Calculated properties

Be1 Cd4 S5 (space group I4̄) was studied in HSE, where its volume of the conventional unit cell equals 454.4 Å³ and its number of formula units Z equals 2.

Cd1 F6 Hg1 K2 (space group P2₁/c) was studied in r2SCAN+rVV10, where its volume of the conventional unit cell (20 atoms) equals 327.8 Å³.

Be1 Se1 (space group P4₂/mnm) was studied in PET-OMat-S (machine-learned potential), where its cell volume V (8 atoms) equals 145.6 Å³.

S2 Se1 Zn3 (space group P6₃mc) was studied in GGA-PBEsol, where its unit cell volume (12 atoms) equals 242.9 Å³.

Ag3 K2 Li1 O8 V2 (space group P4̄) was studied in GGA-PBEsol, where its unit-cell volume (Z = 1) equals 229.8 Å³.

Rh2 Sm1 Zn3 (space group P6/mmm) was studied in r2SCAN+rVV10, where its unit cell volume (Z = 1) equals 99.48 Å³.

Al2 C2 Mn1 V3 (space group P3m1) was studied in PET-OMat-S (machine-learned potential), where its conventional cell volume (8 atoms) equals 94.18 Å³.

Within PET-OMAD-S (machine-learned potential), CsCl-type CaTl (space group Pm3̄m) is found to have a volume of the unit cell (2 atoms) of 56.00 Å³.

Hf1 Nb1 Se8 Zr2 (space group C2/m) was studied in r2SCAN+rVV10, where its unit cell volume equals 587.6 Å³, its number of atoms in the cell equals 24 and its volume per atom equals 24.49 Å³.

Within GGA-PBEsol, Al1 Ga1 In2 Sb4 (space group R3m) is found to have a conventional cell volume (hexagonal axes, 24 atoms) of 760.6 Å³.

Fr2PdBr4 (space group I4/mmm) was studied in r²SCAN, where its volume of the unit cell equals 636.7 Å³, its number of atoms in the cell equals 14 and its volume per atom equals 45.48 Å³.

Ca2 Mn3 O8 (space group C2/m) was studied in r2SCAN+U, where its conventional cell volume (26 atoms) equals 299.8 Å³.

Within r2SCAN+U, F12 Rb1 Tl2 V3 (space group R3̄m) is found to have a volume of the unit cell (hexagonal axes) of 875.3 Å³ and a number of atoms in the cell of 54.

HgZn3SeTe3 (space group Pmm2) was studied in HISS+SOC, where its unit-cell volume (8 atoms) equals 226.0 Å³ and its volume per atom equals 28.25 Å³.

Br6 Ge1 Rb1 Sc1 (space group P312) was studied in LAK, where its unit cell volume (9 atoms) equals 323.7 Å³.

SrCaO2 (space group R-3m) was studied in CHGNet 0.3.0 (machine-learned potential), where its unit cell volume (hexagonal axes) equals 190.4 Å³, its number of formula units Z equals 3 and its volume per atom equals 15.87 Å³.